Simulation summary

Task: estimate the PBEsol, with HSE06's band energies result for CaMg5P4 (P-3m1).
Answer: momentum scattering time of holes 20 fs, mobility of holes in the c direction for tetragonal, trigonal or hexagonal symmetry 180 cm²/Vs, full-matrix-element hole mobility along the axis where it is largest 180 cm²/Vs, magnitude of the Seebeck coefficient at a hole concentration of 10¹⁸ cm⁻³ in that model 380 μV/K, m*_DOS,h (HSE06 bands) 0.61 m₀ and basal-plane electron mobility (tetragonal, trigonal or hexagonal crystal) 97 cm²/Vs